Computed values

TaNb2W2Mo (Cmmm, No. 65) by RPA@r2SCAN -> ΔH_f -0.06 eV/atom
Ga4CO4 (Cmc21, No. 36), at 600 K by r²SCAN -> phonon thermal conductivity along the a axis 11 W/mK, b-direction phonon thermal conductivity k_ph 6.4 W/mK, c-axis lattice thermal conductivity 8.3 W/mK
L21 MnCo2Ge by LDA -> volume 10.9 Å^3/atom
C13H12O2S2 (P-1) by r2SCAN+rVV10 shifted to the HSE06 gap -> zero-frequency electronic refractive index 1.81, high-frequency dielectric constant ε_∞ 3.29, refractive index at a wavelength of 589 nm 1.86, long-wavelength birefringence 0.258, birefringence at a wavelength of 589 nm 0.288, ν_d 24
Nd3FeO6 (Cmc21, No. 36) by r2SCAN+U -> B/G 2.46, speed of longitudinal sound waves 5.69 km s⁻¹, transverse sound velocity 2.92 km s⁻¹, average sound velocity 3.27 km s⁻¹, Debye temperature T_D 395 K, theoretical minimum κ_L 1.1 W/mK
CaScPt2Al (I-4m2) by r²SCAN -> Ca 3d PDOS at E_F (states/eV/Ca atom) 0.33, Sc 3d PDOS at E_F (states/eV/Sc atom) 0.59, Pt 5d PDOS at E_F (states/eV/Pt atom) 0.16, Al 3p PDOS at E_F (states/eV/Al atom) 0.53
Ba3Sn2S7 (I4/mmm, No. 139) by PET-OMat-S (machine-learned potential) -> minimum optical phonon frequency ω_min at the Γ point (imaginary modes negative) 28.40 cm-1
(110) Ir3Sn7 surface (Im-3m, No. 229), outermost layer half a layer of Sn, subsurface Ir by r²SCAN -> mean of the two principal surface stresses (tension positive) 1.6 N/m
SrCaMn2O6 (Cmmm, No. 65) by r2SCAN+U -> E_hull 50 meV per atom, mass per unit volume 5.19 g/cm3
TaPt3Zn2 (P4/mmm, No. 123) by r²SCAN -> elastic constant C11 366 GPa, elastic constant C12 113 GPa, elastic constant C13 172 GPa, elastic constant C33 264 GPa, elastic constant C44 103 GPa, elastic constant C66 63.9 GPa
C6H6CoNO3P (P-1, No. 2) by HSE06 -> calculated band gap of the monolayer 3.82 eV
Hf5TaC4 (C2/m, No. 12) by r²SCAN -> ΔH_f -0.82 eV/atom
Li4Rh (I4/m, No. 87) by PBEsol -> volume 15.0 Å^3/atom
CoAgAl6 (R3m, No. 160) by SevenNet-0 (machine-learned potential) -> shear modulus (VRH average) 28.26 GPa, Hill Young's modulus E_H 76.50 GPa, elastic stiffness constant C11 146.9 GPa, elastic stiffness constant C12 84.20 GPa, elastic stiffness constant C13 58.23 GPa, elastic stiffness constant C33 108.0 GPa
half-Heusler NbIrGe by HSE06 -> high-frequency dielectric constant ε_∞ 17.2, n 4.14, birefringence 0.000, below-gap reflectance 0.374, α_el 10.8 Å³ per formula unit
CsAlF4 (cesium tetrafluoroaluminate) (I4/mcm, No. 140) by HSE06 -> calculated band gap 9.37 eV
Ga3O3(AsO4) (R3m, No. 160) by r²SCAN -> occupation n_4s per Ga atom 0.5, gallium 4s band centre (filled states only, valence band top at zero) -5.50 eV, occupation n_4p per Ga atom 0.7, gallium 4p band centre (filled states only, valence band top at zero) -3.33 eV, occupation n_4s per As atom 0.5, arsenic 4s band centre (filled states only, valence band top at zero) -8.77 eV
ZrVTe4 (P21/m, No. 11) by r2SCAN+rVV10 -> volume 28.3 Å^3/atom
PbCrSeO6 (C2, No. 5) by r²SCAN -> E_hull 111 meV per atom, cohesive energy E_c 4.19 eV/atom, mass per unit volume 6.25 g/cm3, ΔE_f with SOC -1.271 eV/atom
F-43m GaAs(110) on a Pnma YScO3(001) substrate by r2SCAN+rVV10 with HSE06 band edges -> VBM of GaAs relative to YScO3 2.65 eV, CBM of GaAs relative to YScO3 -2.34 eV
CaZn2N2 (P-3m1, No. 164), electron transport by HSE06+SOC -> peak relaxation-time-normalized power factor at room temperature 1.7 ×10¹⁰ W/(m K² s), peak relaxation-time-normalized power factor at 600 K 4.7 ×10¹⁰ W/(m K² s), peak relaxation-time-normalized power factor at 900 K 8.5 ×10¹⁰ W/(m K² s)
La2ScPt3Ge4 (P-4m2, No. 115) by r²SCAN -> occupation n_5d per La atom 2.1, normalized first moment of the occupied La 5d projected density of states about E_F -2.66 eV, occupation n_4f per La atom 0.2, normalized first moment of the occupied La 4f projected density of states about E_F -1.73 eV, occupation n_3d per Sc atom 1.8, normalized first moment of the occupied Sc 3d projected density of states about E_F -1.92 eV
Mg2Al2Se3S2 (P-3m1, No. 164) by r2SCAN+rVV10 and r2SCAN -> mean longitudinal optical phonon energy 42 meV
Zr6CoPd (I4/mmm, No. 139) by r²SCAN -> hyperbolic spectral bandwidth Δ(ħω) 0.00 eV, average interband contribution to Im(ε) in the 800–2500 nm range 52